Computed values

Formula & Space group & Functional & Remark & Result \\
\hline
zincblende SnC & - & PBE & - & unit cell volume 131.1 Å³; number of formula units Z 4 \\
NbHfSe4 & #115 & PBEsol & - & unit cell volume (Z = 1) 131.3 Å³ \\
HfGe3O8 & P2/m & SevenNet-l3i5 (machine-learned potential) & - & unit cell volume 125.6 Å³; number of formula units Z 1; volume per atom 10.47 Å³ \\
Fe2AlB2 & P4/mbm & r2SCAN & - & unit cell volume 88.00 Å³; number of atoms in the cell 10 \\
BiMnCs & #129 & r2SCAN+rVV10 & - & unit cell volume 210.8 Å³; number of formula units Z 2; volume per atom 35.14 Å³ \\
Mn6CrTi5 & #71 & PBEsol & - & unit cell volume (Z = 2) 295.0 Å³ \\
Cu2Sb-type MnAlGe & P4/nmm & PBEsol & - & unit cell volume 86.30 Å³; number of atoms in the cell 6 \\
wurtzite BAs & P63mc & LDA & - & unit cell volume 53.13 Å³; number of atoms in the cell 4 \\
C17H15ClO2 & #4 & r2SCAN+rVV10 & - & unit cell volume (70 atoms) 655.9 Å³; volume per atom 9.370 Å³ \\
SnGeSeTe & #160 & rVV10 & - & unit cell volume (hexagonal axes, 12 atoms) 351.3 Å³ \\
CuGe2O5 & #51 & HSE06 & - & unit cell volume (Z = 2) 220.3 Å³ \\
Ru8Al & I4/mmm & PBEsol & - & unit cell volume (18 atoms) 245.0 Å³; volume per atom 13.61 Å³ \\
InNiRhSc & #44 & r2SCAN & - & unit cell volume 126.8 Å³; number of atoms in the cell 8 \\
Cu3Ag4Co & #156 & r2SCAN & - & unit cell volume 116.4 Å³; number of formula units Z 1; volume per atom 14.55 Å³ \\
A15 SnZr3 & - & PET-OMAD-S (machine-learned potential) & - & unit cell volume 171.8 Å³; number of atoms in the cell 8 \\
PaTcP & P63/mmc & PBEsol & - & unit cell volume (Z = 2) 105.5 Å³ \\
Al2CaS4 & #66 & r2SCAN+D3(BJ)-ATM & - & unit cell volume (28 atoms) 604.9 Å³ \\
RbHS & #63 & r2SCAN+D3(BJ) & - & unit cell volume (Z = 4) 301.0 Å³ \\
Ag2CaBaAs2 & #164 & r2SCAN+SOC & - & unit cell volume (6 atoms) 149.1 Å³ \\
In4TlI5 & #71 & LDA & - & unit cell volume (Z = 2) 761.9 Å³; volume per atom 38.09 Å³ \\
HgZnCd4Se6 & #8 & r2SCAN+rVV10 & - & unit cell volume (Z = 2) 657.8 Å³; volume per atom 27.41 Å³ \\
HfCu2Cl6 & #147 & rev-vdW-DF2 & - & unit cell volume (9 atoms) 205.9 Å³; volume per atom 22.88 Å³ \\
Mn3IrN & R-3m & SevenNet-l3i5 (machine-learned potential) & not the ground state & unit cell volume (hexagonal axes, 15 atoms) 178.2 Å³; volume per atom 11.88 Å³ \\
Cu4Hf3SiGe & #174 & r2SCAN & - & unit cell volume (Z = 1) 136.1 Å³ \\
CrBaKS4 & #11 & r2SCAN+rVV10 & - & unit cell volume (14 atoms) 370.0 Å³; volume per atom 26.43 Å³ \\
Y2Co3Al & R-3m & r2SCAN & - & unit cell volume (hexagonal axes, 18 atoms) 283.2 Å³ \\
trigonal SbI3 & - & rev-vdW-DF2 & - & unit cell volume (hexagonal axes) 986.9 Å³; number of formula units Z 6 \\
K5As4 & P21/c & PBEsol & - & unit cell volume 628.7 Å³; number of formula units Z 2 \\
IrFeF6 & #148 & r2SCAN & - & unit cell volume (hexagonal axes) 296.2 Å³; number of atoms in the cell 24 \\
Hf3Ni2Zn9 & Immm & r2SCAN & - & unit cell volume (Z = 2) 417.2 Å³ \\
Cu3AgCo3 & #160 & PBEsol & - & unit cell volume (hexagonal axes, Z = 3) 247.5 Å³ \\
Au2RuTi & #123 & LAK & - & unit cell volume (Z = 1) 65.63 Å³ \\